Computed values

rhombohedral CaCoIr2Ga4 (R-3m, rhombohedral) was studied in r²SCAN, where its volume of the conventional unit cell (hexagonal axes) equals 396.0 Å³ and its number of formula units Z equals 3.

Within HSE06, tetragonal ZrZnGa2 (P4/mmm, tetragonal) is found to have a unit cell volume (Z = 1) of 66.70 Å³.

orthorhombic ErSeBr (Pmmn, orthorhombic) was studied in rVV10 (remark: not the ground state), where its conventional cell volume equals 183.8 Å³ and its number of atoms in the cell equals 6.

B2 MnZn (Pm-3m, cubic) was studied in MACE-MPA-0 (machine-learned potential), where its unit-cell volume equals 27.46 Å³ and its number of formula units Z equals 1.

hexagonal Ag3Ta4S8 (P63mc, hexagonal) was studied in r²SCAN, where its cell volume equals 573.6 Å³ and its number of atoms in the cell equals 30.

orthorhombic Pd4Au (Fmmm, orthorhombic) was studied in PBEsol, where its unit cell volume equals 300.7 Å³ and its number of atoms in the cell equals 20.

Within LDA, tetragonal SrCaTe2 (P4/mmm, tetragonal) is found to have a unit cell volume of 130.7 Å³ and a number of formula units Z of 1.

hexagonal Ta5Al3C (P63/mcm, hexagonal) was studied in r²SCAN, where its conventional cell volume equals 276.7 Å³, its number of formula units Z equals 2 and its volume per atom equals 15.37 Å³.